Q: What does G0W0 from r²SCAN, before the exciton give for superfluorous phase B (Mg10Si3O14F4)?
A: The calculated band gap by G0W0, before the exciton is 8.80 eV.

Task: estimate the G0W0 from r²SCAN, before the exciton result for chalcopyrite LiGaTe2.
Answer: calculated band gap by G0W0, before the exciton 2.98 eV